Formula	Symmetry	Case	Functional	Remark	Result
Ba2CuZn	#194	Fe_Cu defect, 1 out of 8	r2SCAN+rVV10	doubtful	spin polarization near the Fermi level 2.65 %; total spin magnetic moment of the cell 3.155 Bohr magnetons
VCd3	#221	uniaxially strained by -1.5% along [110], zero transverse strain	DFT (PBEsol)	not the ground state	spin polarization near the Fermi level 27.18 %
Zr4VO3N2	#166	-	DFT (r2SCAN)	doubtful	spin polarization near the Fermi level -8.29 %
Ce2O2S	P-3m1	-	DFT (PBEsol)	-	spin polarization near the Fermi level 85.83 %; maximum local spin moment 0.760 Bohr magnetons
MgSc2Co (110) surface	#123	6.6 Å slab	DFT (r2SCAN)	-	spin polarization near the Fermi level -12.72 %; maximum local spin moment 1.210 Bohr magnetons
Ni2Co3Ru5	#38	Amm2 ordered phase, 40% dissimilar pairs	OFR2	-	spin polarization near the Fermi level -24.86 %; maximum local spin moment 1.376 Bohr magnetons
Hf4Co7Ge6	Im-3m	W substituting for Hf, 1 in 8	DFT (r2SCAN)	doubtful	spin polarization near the Fermi level -2.56 %; total spin magnetic moment of the cell 3.588 Bohr magnetons; maximum local spin moment 0.995 Bohr magnetons
HfFePd6	#123	in the unit cell of HfTiPd6	HSE03	-	spin polarization near the Fermi level -11.94 %; maximum local spin moment 3.905 Bohr magnetons
Co2PdNi	#156	-	LAK	-	spin polarization near the Fermi level -65.26 %; maximum local spin moment 2.130 Bohr magnetons
CeAs5	#11	under 4.5 GPa pressure	hybrid DFT (HSE06)	doubtful	spin polarization near the Fermi level 7.18 %
Fe4CoPt2Ni (110) surface	#99	5.7 Å slab	DFT (r2SCAN)	doubtful	spin polarization near the Fermi level -43.77 %
NiAgB2Br8	#164	-	MGGAC	-	spin polarization near the Fermi level -95.87 %; maximum local spin moment 0.966 Bohr magnetons
MnFe3CoNi3	#44	in the unit cell of MnFe3PtNi3	DFT (PBEsol)	doubtful	spin polarization near the Fermi level -34.77 %